{"formula": "BaSrPH", "sg": "No. 186", "xc": "rev-vdW-DF2", "unit cell volume (Z = 2) [Å³]": 232.1}
{"formula": "CaTi2SnO6", "sg": "No. 123", "xc": "PBEsol", "unit cell volume (Z = 1) [Å³]": 116.0}